Formula  Space group  Case  Theory  Remark  Result
cesium bromate (CsBrO3)  R3m  p-type transport  r2SCAN + SOC  -  thermopower at 300 K for a doping level of 1e+18 cm⁻³ 628 μV K⁻¹; thermopower at 300 K for a doping level of 1e+19 cm⁻³ 430 μV K⁻¹; thermopower at 300 K for a doping level of 1e+20 cm⁻³ 240 μV K⁻¹; thermopower at 300 K for a doping level of 1e+21 cm⁻³ 98 μV K⁻¹
InGa2F9  P321  holes  HSE06 + SOC  The holes are so heavy that they may hop rather than move in bands, which the calculation assumes  thermopower at 300 K for a doping level of 1e+18 cm⁻³ 765 μV K⁻¹; thermopower at 300 K for a doping level of 1e+19 cm⁻³ 567 μV K⁻¹; thermopower at 300 K for a doping level of 1e+20 cm⁻³ 370 μV K⁻¹; thermopower at 300 K for a doping level of 1e+21 cm⁻³ 180 μV K⁻¹
monticellite (calcium magnesium orthosilicate)  Pnma  electron transport  r2SCAN + SOC  -  thermopower at 300 K for a doping level of 1e+18 cm⁻³ -396 μV K⁻¹; thermopower at 300 K for a doping level of 1e+19 cm⁻³ -206 μV K⁻¹; thermopower at 300 K for a doping level of 1e+20 cm⁻³ -65 μV K⁻¹
MgBi2O4  C2/m  electron transport  r2SCAN + SOC  -  thermopower at 300 K for a doping level of 1e+18 cm⁻³ -432 μV K⁻¹; thermopower at 300 K for a doping level of 1e+19 cm⁻³ -239 μV K⁻¹; thermopower at 300 K for a doping level of 1e+20 cm⁻³ -84 μV K⁻¹
Ru2As3P  Pm  electron transport  HSE06 + SOC  -  thermopower at 300 K for a doping level of 1e+18 cm⁻³ -495 μV K⁻¹; thermopower at 300 K for a doping level of 1e+19 cm⁻³ -302 μV K⁻¹; thermopower at 300 K for a doping level of 1e+20 cm⁻³ -133 μV K⁻¹; thermopower at 300 K for a doping level of 1e+21 cm⁻³ -35 μV K⁻¹
SnMgAsP  Cc  electron transport  HSE06 + SOC  -  thermopower at 300 K for a doping level of 1e+18 cm⁻³ -239 μV K⁻¹; thermopower at 300 K for a doping level of 1e+19 cm⁻³ -85 μV K⁻¹; thermopower at 300 K for a doping level of 1e+20 cm⁻³ -55 μV K⁻¹
Mg2Cs3Cl7  I4/mmm  p-type transport  r2SCAN + SOC  The holes are so heavy that they may hop rather than move in bands, which the calculation assumes  thermopower at 300 K for a doping level of 1e+18 cm⁻³ 785 μV K⁻¹; thermopower at 300 K for a doping level of 1e+19 cm⁻³ 587 μV K⁻¹; thermopower at 300 K for a doping level of 1e+20 cm⁻³ 388 μV K⁻¹; thermopower at 300 K for a doping level of 1e+21 cm⁻³ 185 μV K⁻¹
SnAgF5  C2/c  electron transport  HSE06 + SOC  -  thermopower at 300 K for a doping level of 1e+18 cm⁻³ -412 μV K⁻¹; thermopower at 300 K for a doping level of 1e+19 cm⁻³ -221 μV K⁻¹; thermopower at 300 K for a doping level of 1e+20 cm⁻³ -73 μV K⁻¹
ScAlTeO6  P-31c  electrons  HSE06 + SOC  -  thermopower at 300 K for a doping level of 1e+18 cm⁻³ -612 μV K⁻¹; thermopower at 300 K for a doping level of 1e+19 cm⁻³ -414 μV K⁻¹; thermopower at 300 K for a doping level of 1e+20 cm⁻³ -222 μV K⁻¹; thermopower at 300 K for a doping level of 1e+21 cm⁻³ -76 μV K⁻¹
potassium hexafluorotitanate (K2TiF6)  P63mc  electron transport  r2SCAN + SOC  The electrons are so heavy that they may hop rather than move in bands, which the calculation assumes  thermopower at 300 K for a doping level of 1e+18 cm⁻³ -909 μV K⁻¹; thermopower at 300 K for a doping level of 1e+19 cm⁻³ -710 μV K⁻¹; thermopower at 300 K for a doping level of 1e+20 cm⁻³ -512 μV K⁻¹; thermopower at 300 K for a doping level of 1e+21 cm⁻³ -312 μV K⁻¹
double perovskite UCaSr2O6  -  electron transport  HSE06 + SOC  The electrons are so heavy that they may hop rather than move in bands, which the calculation assumes  thermopower at 300 K for a doping level of 1e+18 cm⁻³ -789 μV K⁻¹; thermopower at 300 K for a doping level of 1e+19 cm⁻³ -590 μV K⁻¹; thermopower at 300 K for a doping level of 1e+20 cm⁻³ -392 μV K⁻¹; thermopower at 300 K for a doping level of 1e+21 cm⁻³ -190 μV K⁻¹
LiGaO2  Pna21  electrons  r2SCAN + SOC  -  thermopower at 300 K for a doping level of 1e+18 cm⁻³ -380 μV K⁻¹; thermopower at 300 K for a doping level of 1e+19 cm⁻³ -192 μV K⁻¹; thermopower at 300 K for a doping level of 1e+20 cm⁻³ -58 μV K⁻¹